compound & symmetry & method & result \\
\hline
SnCd$_{4}$S$_{3}$Te$_{2}$ & I4mm & GGA-PBE & unit-cell volume (Z = 2) 521.8 Å³ \\
alpha-quartz silicon(IV) oxide & - & GGA-PBEsol & unit-cell volume 115.0 Å³; number of formula units Z 3 \\